| Compound | Space group | Theory | Remark | Result | experiment |
|---|---|---|---|---|---|
| Zn2Cd3Se3STe | #8 | HSE06 | - | ρ 5.348 g/cm³; ⟨dNN⟩ 2.518 Å; unit-cell parameter a 22.16 Å; cell parameter along the b axis 4.226 Å; c-axis lattice parameter 5.950 Å; interaxial angle β in the conventional cell 105.5 ° | - |
| Ti4Ag2O9 | #165 | PBEsol | - | ρ 5.25 g/cm³; decomposition energy ΔEd (compound minus competing phases) 68 meV atom⁻¹ | - |
| Sc4GeTe4 | #76 | r²SCAN+rVV10 | - | ρ 5.31 g/cm³; decomposition energy ΔEd (compound minus competing phases) 6 meV atom⁻¹; atomization energy per atom 4.77 eV/atom; DOS(EF) 0.08 per eV per atom | - |
| Ge3SiTe5 | #14 | r²SCAN | - | ρ 5.03 g/cm³; decomposition energy ΔEd (compound minus competing phases) 12 meV atom⁻¹; atomization energy per atom 3.14 eV/atom | - |
| MgGeAs2 | I-42d | r²SCAN | - | ρ 4.15 g/cm³; decomposition energy ΔEd (compound minus competing phases) 8 meV atom⁻¹; atomization energy per atom 3.19 eV/atom | - |
| reidite (zirconium silicate) | #88 | r²SCAN | - | ρ 5.17 g/cm³; decomposition energy ΔEd (compound minus competing phases) 71 meV atom⁻¹ | density = 5.19 g/cm³ (scheelite type) |
| MoAl2Se4 | #148 | r²SCAN+rVV10 | - | ρ 4.31 g/cm³; decomposition energy ΔEd (compound minus competing phases) 79 meV atom⁻¹; atomization energy per atom 4.27 eV/atom | - |
| MnNi15O16 | #2 | r²SCAN+U | - | ρ 6.68 g/cm³; decomposition energy ΔEd (compound minus competing phases) 5 meV atom⁻¹ | - |
| Ir5CaSi3 | #123 | r²SCAN | - | ρ 13.12 g/cm³; decomposition energy ΔEd (compound minus competing phases) 260 meV atom⁻¹; atomization energy per atom 6.31 eV/atom; DOS(EF) 0.37 per eV per atom | - |
| Cu3Ga | Fm-3m | r²SCAN | - | ρ 8.89 g/cm³; decomposition energy ΔEd (compound minus competing phases) 20 meV atom⁻¹; atomization energy per atom 3.72 eV/atom; DOS(EF) 0.26 per eV per atom | - |
| TiLi2TeO6 | #34 | r²SCAN | - | ρ 4.55 g/cm³; decomposition energy ΔEd (compound minus competing phases) -17 meV atom⁻¹; atomization energy per atom 4.90 eV/atom | - |
| K3BP2 | C2/c | r²SCAN | - | ρ 1.82 g/cm³; decomposition energy ΔEd (compound minus competing phases) -103 meV atom⁻¹; atomization energy per atom 3.14 eV/atom | K3BP2 (monoclinic): density = 1.802 g/cm³ (single crystal, X-ray density) |
| SrAgP | P63/mmc | r²SCAN | - | ρ 5.37 g/cm³; decomposition energy ΔEd (compound minus competing phases) -56 meV atom⁻¹; atomization energy per atom 3.57 eV/atom | - |
| amorphous In50Zn50 oxide | - | r²SCAN+rVV10 | a learned potential made the glass | mass density 6.392 g/cm³; elastic modulus (E) 101.984 GPa; mean cationic coordination number ⟨CN⟩ 4.833; mean bond length 2.084 Å; E_form -1.676 eV/atom | - |
| PbRb2F2I4 | #139 | HSE06 | - | ρ 4.306 g/cm³; ⟨dNN⟩ 2.865 Å; unit-cell parameter a 8.297 Å; c-axis lattice parameter 10.35 Å; Rb-site bond length averaged over the 12 nearest neighbours 4.000 Å | - |
| Fe3Mn | #25 | r²SCAN | - | ρ 7.20 g/cm³ | - |